First-principles data

According to vdW-DF-cx, SrHgTeS (Cmc21) has a conventional cell volume (16 atoms) of 459.5 Å³.
According to rVV10, WTiSe4 (P2/m) has a conventional cell volume of 130.8 Å³, a number of atoms in the cell of 6 and a volume per atom of 21.80 Å³.
At the DFT (PBE) level, half-Heusler SnAuMg shows a conventional cell volume (12 atoms) of 276.5 Å³ and a volume per atom of 23.04 Å³.
At the DFT (PBEsol) level, TiSiC2 (P6_3mc) shows a conventional cell volume of 92.45 Å³ and a number of atoms in the cell of 8.
According to PET-OMat-S (machine-learned potential), ZrSeS (Imma) has a conventional cell volume of 606.0 Å³ and a number of atoms in the cell of 24.
According to DFT (PBE), B2 AlCo (Pm-3m) has a conventional cell volume of 23.19 Å³ and a number of atoms in the cell of 2.
According to DFT (LDA), HCrO2 (I4/m) has a conventional cell volume of 294.3 Å³ and a number of formula units Z of 8.
According to hybrid DFT (HSE06), MoMn3N4 (Pmn2_1) has a conventional cell volume (Z = 2) of 206.7 Å³ and a volume per atom of 12.92 Å³.
According to DFT (r2SCAN), SnZrF6 (Fm-3m) has a conventional cell volume (32 atoms) of 688.0 Å³.
At the PET-MAD-S 1.6 (machine-learned potential) level, Hg2AsF (R3m) shows a conventional cell volume (hexagonal axes) of 300.0 Å³ and a number of atoms in the cell of 12.
According to MACE-MPA-0 (machine-learned potential), Pt2BaSi (P6_3/mmc) has a conventional cell volume of 183.5 Å³ and a number of atoms in the cell of 8.
At the vdW-DF3-opt2 level, BiLiO2 (P4/nmm) shows a conventional cell volume (Z = 2) of 111.4 Å³ and a volume per atom of 13.93 Å³.
At the DFT (PBE) level, Ti2LaCaO6 (Fm-3m) shows a conventional cell volume (Z = 4) of 481.9 Å³.
At the HSE12s level, Cu2YSi2 (Fmmm) shows a conventional cell volume (20 atoms) of 316.3 Å³.
At the DFT (r2SCAN) level, Sn2MnHf (P2_1) shows a conventional cell volume of 168.6 Å³ and a number of atoms in the cell of 8.
At the rev-vdW-DF2 level, Pt2HfLaGe2 (P-3m1) shows a conventional cell volume (6 atoms) of 119.6 Å³.
According to DFT (r2SCAN), Ni4GdAs2 (P4_2/mnm) has a conventional cell volume (14 atoms) of 196.2 Å³.
At the PET-OMat-S (machine-learned potential) level, SnTiSr2O6 (Fm-3m) shows a conventional cell volume (Z = 4) of 523.2 Å³.
According to r²SCAN+rVV10, AcYSe3 (Cmcm) has a conventional cell volume of 573.2 Å³ and a number of formula units Z of 4.
According to MACE-MPA-0 (machine-learned potential), Nb2TaN3 (Amm2) has a conventional cell volume (12 atoms) of 130.9 Å³ and a volume per atom of 10.91 Å³.
At the r²SCAN+rVV10 level, GaAlSb2 (Pmc21) shows a conventional cell volume (16 atoms) of 461.0 Å³ and a volume per atom of 28.81 Å³.
At the PET-OMat-S (machine-learned potential) level, PbZn2SnTe4 (Pmmm) shows a conventional cell volume of 236.2 Å³ and a number of formula units Z of 1.
At the DFT (LDA) level, CoMn3 (Cmmm) shows a conventional cell volume (8 atoms) of 81.46 Å³ and a volume per atom of 10.18 Å³.
At the hybrid DFT (HSE06) level, ZnCaGe (P6_3/mmc) shows a conventional cell volume of 132.2 Å³ and a number of formula units Z of 2.
At the hybrid DFT (HSE06) level, Al4NiCoRu2 (P4mm) shows a conventional cell volume (Z = 1) of 99.09 Å³ and a volume per atom of 12.39 Å³.
According to PET-OMat-S (machine-learned potential), BaCaW2O8 (I-4) has a conventional cell volume of 376.2 Å³, a number of atoms in the cell of 24 and a volume per atom of 15.67 Å³.
According to BLYP, Al2ZnTa (P4/mmm) has a conventional cell volume of 64.95 Å³ and a number of atoms in the cell of 4.
According to DFT (PBEsol), Al2YLa (Amm2) has a conventional cell volume of 213.3 Å³ and a number of atoms in the cell of 8.
According to DFT (PBEsol), InSc2N3 (P-3m1) has a conventional cell volume (Z = 1) of 70.38 Å³.
At the DFT (r2SCAN) level, Ni5Si3 (Cmmm) shows a conventional cell volume of 170.7 Å³ and a number of formula units Z of 2.
According to r²SCAN+rVV10, SnCa2I6 (R-3) has a conventional cell volume (hexagonal axes, Z = 3) of 1093 Å³ and a volume per atom of 40.47 Å³.
According to r²SCAN-L, Ga2AgLaMg (I-4m2) has a conventional cell volume (10 atoms) of 216.1 Å³ and a volume per atom of 21.61 Å³.